| formula | symmetry | method | refractive index n (λ → ∞) | ion-clamped dielectric constant | refractive index n (λ = 589 nm) | optical anisotropy Δn in the long-wavelength limit | birefringence Δn at 589 nm | Abbe value |
|---|---|---|---|---|---|---|---|---|
| ordered Cs₀.₄Rb₀.₆F | C2/m, #12 | r²SCAN shifted to the HSE06 gap | 1.47 | 2.16 | 1.48 | 0.003 | 0.003 | 82 |